r2SCAN+rVV10 shifted to the HSE06 gap gives BaAl<sub>2</sub>Te<sub>4</sub> [I422] a static index of refraction (electronic only) of 2.53, a high-frequency dielectric constant of 6.41, an index of refraction at 589 nm of 2.73, a long-wavelength refractive-index anisotropy of 0.163, a double refraction for 589 nm light of 0.212 and an E<sub>onset</sub> (direct absorption, α = 1/μm) of 3.15 eV.